Computed values

r²SCAN+D3 run on Hg3AsS4Cl [P6_3mc, no. 186] finished: formation enthalpy = -0.34 eV atom⁻¹
r2SCAN meta-GGA run on AlAgFBr3 [P1, no. 1] finished: formation enthalpy = -1.57 eV atom⁻¹